{"compound": "Ba4BN3H2", "space_group": "P-3m1", "method": "HSE06", "unit-cell volume (Z = 1) [Å³]": 224.8, "volume per atom [Å³]": 22.48}